Formula & Space group & Theory & Result \\
\hline
Hg3S2Te & #9 & DFT-r2SCAN & volume of the conventional unit cell 696.6 Å³; number of formula units Z 4 \\
V2O3F3 & #1 & r2SCAN+U & unit-cell volume 99.76 Å³; number of formula units Z 1 \\
Sr2RuRhSi2 & #115 & DFT-r2SCAN & unit-cell volume 149.0 Å³; number of formula units Z 1 \\
Li2LaNi2 & #139 & r2SCAN+rVV10 & unit cell volume (Z = 2) 175.4 Å³ \\
rock-salt YAs & Fm-3m & DFT-PBEsol & unit cell volume 189.7 Å³; number of formula units Z 4 \\
MnFeSb2 & #164 & DFT-PBE & unit cell volume (4 atoms) 73.64 Å³ \\
Ti4Ru & R-3m & DFT-r2SCAN & unit cell volume (hexagonal axes, 15 atoms) 239.3 Å³ \\
Ba2SrCu3In9 & Fmm2 & PET-MAD-S 1.6 (machine-learned potential) & unit cell volume 1546 Å³; number of atoms in the cell 60 \\
MnCo5Ga4 & #123 & DFT-r2SCAN & unit cell volume (Z = 1) 117.0 Å³ \\
NbWC & #129 & PET-MAD-S 1.6 (machine-learned potential) & cell volume V 78.42 Å³; number of atoms in the cell 6; volume per atom 13.07 Å³ \\
YB2C2 & I4/mcm & DFT-r2SCAN & unit cell volume (Z = 4) 204.7 Å³ \\
Ga6PAs4Sb & P3m1 & DFT-HSE06 & volume of the unit cell (Z = 1) 281.4 Å³; volume per atom 23.45 Å³ \\